Crystal, Space group, System, Method, Remark, Result
Ti₂MoPt, No. 123, -, r2SCAN, -, density of states N(E) averaged over approximately EF ± 0.2 eV 0.667 states/eV per atom; Fermi-surface average of vF 3.550 10⁵ m/s
Ta₂Fe₃Co, No. 166, spin-parallel state, PBEsol+SOC, -, density of states N(E) averaged over approximately EF ± 0.2 eV 1.317 states/eV per atom; maximum site-projected spin moment 1.112 Bohr magnetons; magnitude of the largest atomic orbital magnetic moment 0.068 Bohr magnetons
YTiF₆, No. 225, +0.5% (110) biaxial strain, WC, -, density of states N(E) averaged over approximately EF ± 0.2 eV 0.884 states/eV per atom; spin polarization near the Fermi level 100 %; maximum site-projected spin moment 0.886 Bohr magnetons
B2 PdCu, -, -, r2SCAN, -, density of states N(E) averaged over approximately EF ± 0.2 eV 0.801 states/eV per atom; Fermi-surface average of vF 3.390 10⁵ m/s; arithmetic mean of the Voigt and Reuss shear moduli 48.62 GPa; isotropic Young's modulus in the Voigt–Reuss–Hill (VRH) scheme 133.3 GPa; C11 193.9 GPa; C12 162.0 GPa
ordered ScP₀.₂₅As₀.₇₅, No. 65, -3% axial strain in the [010] direction, r2SCAN-L, -, density of states N(E) averaged over approximately EF ± 0.2 eV 0.117 states/eV per atom
TiPtSe4, P2/m, -, vdW-DF-C09, -, density of states N(E) averaged over approximately EF ± 0.2 eV 0.237 states/eV per atom
TiZrCrMo3, R3m, -, r2SCAN, "doubtful: the average over energy may be far from the value at the Fermi level itself, and can even change the other way", density of states N(E) averaged over approximately EF ± 0.2 eV 0.554 states/eV per atom
LaScNi2Si2, -, "(11-20) film, about 8 Å thick (on the ordered crystal's own axes)", r2SCAN, -, density of states N(E) averaged over approximately EF ± 0.2 eV 0.492 states/eV per atom
TiPdPt, No. 194, -, optB88-vdW, -, density of states N(E) averaged over approximately EF ± 0.2 eV 0.771 states/eV per atom
Ni₅SnSb, No. 123, -, r2SCAN, -, density of states N(E) averaged over approximately EF ± 0.2 eV 0.522 states/eV per atom
KCu₄S₃, No. 123, -1% (001) biaxial strain, PBEsol, -, density of states N(E) averaged over approximately EF ± 0.2 eV 0.441 states/eV per atom; E(ε) − E(0) 0.660 meV per atom; mean in-plane normal stress in the tension-positive convention -0.746 GPa
ScCuAl2, P4/mmm, -, AM05, -, density of states N(E) averaged over approximately EF ± 0.2 eV 0.524 states/eV per atom; Fermi-surface average of vF 5.500 10⁵ m/s
Ti₃Al₅, No. 42, -, r2SCAN, -, density of states N(E) averaged over approximately EF ± 0.2 eV 0.869 states/eV per atom
ZrTi₂N₃, No. 139, -0.75% axial strain in the [110] direction, r2SCAN, -, density of states N(E) averaged over approximately EF ± 0.2 eV 0.378 states/eV per atom; E(ε) − E(0) 0.957 meV per atom; uniaxial stress (tension positive) -3.854 GPa
Y2BiO2, I4/mmm, at 2.5 GPa, LAK, -, density of states N(E) averaged over approximately EF ± 0.2 eV 0.112 states/eV per atom
Sc₃ZrO, No. 221, in the unit cell of Y₃ZrO, AM05, -, density of states N(E) averaged over approximately EF ± 0.2 eV 1.886 states/eV per atom
ZrSnSSe3, Cm, -0.8% biaxial strain in the (100) plane, r2SCAN+D3(BJ)-ATM, -, density of states N(E) averaged over approximately EF ± 0.2 eV 0.134 states/eV per atom; E(ε) − E(0) 1.287 meV per atom; mean in-plane normal stress in the tension-positive convention -0.985 GPa
Ru2CuAl3, Cmmm, at 5 GPa, r2SCAN, -, density of states N(E) averaged over approximately EF ± 0.2 eV 0.289 states/eV per atom
WAs₂ (tungsten diarsenide), No. 36, -1.5% axial strain in the [001] direction, PBEsol, -, density of states N(E) averaged over approximately EF ± 0.2 eV 0.213 states/eV per atom; E(ε) − E(0) 2.436 meV per atom; uniaxial stress (tension positive) -3.106 GPa
CoIn₂, No. 70, "(100) facet, 6.4-Å-thick slab", HSE06, doubtful, density of states N(E) averaged over approximately EF ± 0.2 eV 0.270 states/eV per atom; spin polarization near the Fermi level 29.03 %
Hf2NbGa, P4/mmm, "(110) surface, 12.1 Å film", HSE06, -, density of states N(E) averaged over approximately EF ± 0.2 eV 0.805 states/eV per atom
TiN, P-6m2, -, PBEsol, -, density of states N(E) averaged over approximately EF ± 0.2 eV 0.692 states/eV per atom; Fermi-surface average of vF 2.734 10⁵ m/s; spin polarization near the Fermi level 27.03 %; maximum site-projected spin moment 0.332 Bohr magnetons; relative energy (rocksalt phase = 0) 351.5 meV per atom
VCr, Fd-3m, "(111) surface, 6.6 Å film", LDA, -, density of states N(E) averaged over approximately EF ± 0.2 eV 1.105 states/eV per atom
Ni₅Si, No. 189, "+2.25% strain along the [112̄0] axis, no transverse cell relaxation", r2SCAN, -, density of states N(E) averaged over approximately EF ± 0.2 eV 1.247 states/eV per atom; E(ε) − E(0) 5.208 meV per atom; uniaxial stress (tension positive) 7.177 GPa
CuAgSn₂N₂O₂, No. 6, in the unit cell of CuAgGe₂N₂O₂, PBEsol+D3, -, density of states N(E) averaged over approximately EF ± 0.2 eV 0.076 states/eV per atom
Au₃Ag₃In₂, No. 156, "(112̄0) facet, 7.4-Å-thick slab", r2SCAN, -, density of states N(E) averaged over approximately EF ± 0.2 eV 0.294 states/eV per atom
Co₂NiPd, No. 129, -, PBEsol, -, density of states N(E) averaged over approximately EF ± 0.2 eV 1.101 states/eV per atom; spin polarization near the Fermi level -67.83 %; maximum site-projected spin moment 1.808 Bohr magnetons; orbital moment m_orb of the most strongly magnetic element 0.078 Bohr magnetons; arithmetic mean of the Voigt and Reuss shear moduli 104.9 GPa; isotropic Young's modulus in the Voigt–Reuss–Hill (VRH) scheme 272.2 GPa
TaRu₂, No. 141, "(001) facet, 6.0-Å-thick slab", HSE06, -, density of states N(E) averaged over approximately EF ± 0.2 eV 0.714 states/eV per atom
Sc₃AlO, No. 65, -, r2SCAN, -, density of states N(E) averaged over approximately EF ± 0.2 eV 0.499 states/eV per atom
Tl3H2F, Immm, at 1.5 GPa, PBEsol, -, density of states N(E) averaged over approximately EF ± 0.2 eV 0.326 states/eV per atom
TaIr₃, No. 194, in the unit cell of TaNi₃, HSE06, -, density of states N(E) averaged over approximately EF ± 0.2 eV 0.220 states/eV per atom
TaTiW₆, No. 65, -, HSE06, -, density of states N(E) averaged over approximately EF ± 0.2 eV 0.579 states/eV per atom